Calculated properties

Calculations on BaNi2S4 in P21/m (at 600 K) with r2SCAN meta-GGA yield a percentage ratio of third-order to harmonic forces under classical thermal sampling of 25, a 4ph percentage of the scattering rate of heat-carrying modes of 10 and an off-diagonal contribution to lattice thermal conductivity in percent of 8.
With r2SCAN+rVV10, we obtain for tetragonal Ag₂BeSnTe₄ in I-42m, No. 121 (T/K = 300) a percentage ratio of third-order to harmonic forces under classical thermal sampling of 23, a 4ph percentage of the scattering rate of heat-carrying modes of 25 and an off-diagonal contribution to lattice thermal conductivity in percent of 4.
With r2SCAN meta-GGA, we obtain for cubic Ge₃Sb₄O₁₂ in I-43d, No. 220 (T/K = 600) a percentage ratio of third-order to harmonic forces under classical thermal sampling of 22 and a 4ph percentage of the scattering rate of heat-carrying modes of 13.
Calculations on Sr6TeSe3S2 in C2/m (at 600 K) with r2SCAN+rVV10 yield a percentage ratio of third-order to harmonic forces under classical thermal sampling of 26, a 4ph percentage of the scattering rate of heat-carrying modes of 14 and an off-diagonal contribution to lattice thermal conductivity in percent of 11.
With r2SCAN meta-GGA, we obtain for cubic NiAlCr₄S₈ in F-43m, No. 216 (T/K = 600) a percentage ratio of third-order to harmonic forces under classical thermal sampling of 24, a 4ph percentage of the scattering rate of heat-carrying modes of 12 and an off-diagonal contribution to lattice thermal conductivity in percent of 4.
With r2SCAN meta-GGA, we obtain for tetragonal Ni₂W(CN)₈ in I4/mcm, No. 140 (T/K = 300) a percentage ratio of third-order to harmonic forces under classical thermal sampling of 13.
With r2SCAN+rVV10, we obtain for hexagonal Ba₂Mg₂As₂O in P6₃/mmc, No. 194 (T/K = 300) a percentage ratio of third-order to harmonic forces under classical thermal sampling of 17, a 4ph percentage of the scattering rate of heat-carrying modes of 8 and an off-diagonal contribution to lattice thermal conductivity in percent of 2.
With r2SCAN meta-GGA, we obtain for orthorhombic In₂SnSiP₄ in Fmm2, No. 42 (T/K = 300) a percentage ratio of third-order to harmonic forces under classical thermal sampling of 19, a 4ph percentage of the scattering rate of heat-carrying modes of 8 and an off-diagonal contribution to lattice thermal conductivity in percent of 1.
With r2SCAN meta-GGA, we obtain for monoclinic Ca₂SiF₈ in C2/m, No. 12 (T/K = 300) a percentage ratio of third-order to harmonic forces under classical thermal sampling of 15 and an off-diagonal contribution to lattice thermal conductivity in percent of 9.
With r2SCAN+U, we obtain for rhombohedral CoGa₂TiO₆ in R3, No. 146 (T/K = 300) a percentage ratio of third-order to harmonic forces under classical thermal sampling of 15, a 4ph percentage of the scattering rate of heat-carrying modes of 6 and an off-diagonal contribution to lattice thermal conductivity in percent of 7.
Calculations on tetragonal MgInAlS₄ in I-4, No. 82 (T/K = 300) with r2SCAN meta-GGA yield a percentage ratio of third-order to harmonic forces under classical thermal sampling of 19, a 4ph percentage of the scattering rate of heat-carrying modes of 8 and an off-diagonal contribution to lattice thermal conductivity in percent of 1.
With r2SCAN meta-GGA, we obtain for MgB4 in Pnma (at 300 K) a percentage ratio of third-order to harmonic forces under classical thermal sampling of 13, a 4ph percentage of the scattering rate of heat-carrying modes of 12 and an off-diagonal contribution to lattice thermal conductivity in percent of 4.
Calculations on orthorhombic caesium metavanadate in Pbcm, No. 57 (T/K = 300) with r2SCAN meta-GGA yield a percentage ratio of third-order to harmonic forces under classical thermal sampling of 16.
With r2SCAN meta-GGA, we obtain for zinc aluminate spinel (T/K = 600) a percentage ratio of third-order to harmonic forces under classical thermal sampling of 17, a 4ph percentage of the scattering rate of heat-carrying modes of 6 and an off-diagonal contribution to lattice thermal conductivity in percent of 8.
Calculations on orthorhombic MgPt₃O₆ in Cmmm, No. 65 (T/K = 600) with r2SCAN meta-GGA yield a percentage ratio of third-order to harmonic forces under classical thermal sampling of 17, a 4ph percentage of the scattering rate of heat-carrying modes of 12 and an off-diagonal contribution to lattice thermal conductivity in percent of 2.